First-principles data

| crystal | symmetry | functional | result | experiment |
|---|---|---|---|---|
| Zn<sub>2</sub>P<sub>2</sub>S<sub>7</sub> | C2 | DFT-r2SCAN | n<sub>b</sub> 2.234; refractive index for light polarized at θ = 71° from z and φ = 180° from x 2.303; refractive index for light polarized at θ = 19° from z and φ = 0° from x 2.376 | - |
| MgZnSeS | P3m1 | DFT-r2SCAN | n (E ⊥ c) 2.206; n (E ∥ c) 2.212 | - |
| Zn2Si2As3P | C2 | DFT-r2SCAN | n<sub>b</sub> 3.243; refractive index for light polarized at θ = 17° from z and φ = 180° from x 3.244; refractive index for light polarized at θ = 73° from z and φ = 0° from x 3.274 | - |
| Ag3PdF7 | Cm | DFT-r2SCAN | n<sub>b</sub> 2.122; refractive index for light polarized at θ = 43° from z and φ = 180° from x 2.179; refractive index for light polarized at θ = 47° from z and φ = 0° from x 3.115 | - |
| LaVN<sub>3</sub> | P1 | DFT-r2SCAN | refractive index for light polarized at θ = 47° from z and φ = −107° from x 2.983; refractive index for light polarized at θ = 66° from z and φ = 139° from x 3.241; refractive index for light polarized at θ = 53° from z and φ = 30° from x 3.424 | - |
| ferroelectric Sn<sub>2</sub>P<sub>2</sub>S<sub>6</sub> | - | DFT-r2SCAN | refractive index for light polarized at θ = 23° from z and φ = 180° from x 2.488; n<sub>b</sub> 2.508; refractive index for light polarized at θ = 67° from z and φ = 0° from x 2.654 | refractive index = 2.8 (single crystal, at 1313 nm) |
| P2TeSe6 | R3 | DFT-r2SCAN | n (E ⊥ c) 3.448; n (E ∥ c) 2.662 | - |
| Ba<sub>4</sub>As<sub>2</sub>O | I4mm | r2SCAN and r2SCAN+rVV10 | n (E ⊥ c) 2.783; n (E ∥ c) 2.728 | - |